Simulation summary

TcVKO₅ [P2₁/m, no. 11] | r²SCAN+U | unit cell volume (Z = 2) 229.6 Å³